Calculated properties

Task: estimate the HSEsol result for CdIn2Se4 (space group Aem2) (remark: doubtful: it includes the strain energy of another functional's geometry).
Answer: ΔE relative to the I-42m configuration 9.366 meV per atom